r2SCAN + spin-orbit coupling run on AgF (Pm-3m), electrons (remark: The undoped crystal's own electrons and holes change the coefficient by 10 μV/K or more up to 10¹⁹ per cm³ at 300 K, up to 10²⁰ at 600 K and up to 10²⁰ at 900 K, and the second set's often at heavier doping and lower temperature too. Those values hang on the overlap, and on giving electrons and holes the same relaxation time. r2SCAN can close a real gap. HSE06 gives these bands a gap of 1.18 eV) finished: largest ratio of power factor to scattering time at 300 K = 1.6 ×10¹⁰ W/(m K² s), largest ratio of power factor to scattering time at 600 K = 4.7 ×10¹⁰ W/(m K² s), largest ratio of power factor to scattering time at 900 K = 8.4 ×10¹⁰ W/(m K² s)
r2SCAN with HSE06 band edges run on NaW2O5(AsO4) (No. 19), vacancy on the As sublattice (V_As), in the growth that favours it most (remark: further charges may be stable) finished: defect formation enthalpy with the Fermi energy at midgap = 5.65 eV
DFT (r2SCAN) run on LiHgPS4 (No. 82), at 300 K finished: a-axis κph within one 100 nm crystallite = 0.55 W/m·K, b-axis lattice thermal conductivity of a single 100 nm grain = 0.55 W/m·K, lattice thermal conductivity κL of an individual 100 nm crystallite along the c axis = 0.64 W/m·K
DFT (r2SCAN) run on α-BaZrF6 finished: rms vibrational amplitude of F in the a direction at 298 K = 0.124 angstrom, root mean square displacement (RMSD) of F along the crystallographic b axis at 298 K = 0.132 angstrom, rms vibrational amplitude of fluorine in the c direction at 298 K = 0.122 angstrom
PBEsol+SOC run on Cs2MnBr4 (I4/mmm) (remark: not the ground state) finished: net magnetization = 0.71 μB/atom
DFT (r2SCAN) run on BaNiPuS4 (P-1) finished: formation energy = -1.59 eV per atom
r2SCAN0 run on pyrite-type OsS2 (No. 205), on the r2SCAN structure finished: calculated band gap = 1.58 eV [experimental value: optical gap 2.0 eV (pyrite, polycrystal)]
DFT (r2SCAN) run on Co3Ni (No. 221) finished: net magnetization = 1.57 μB/atom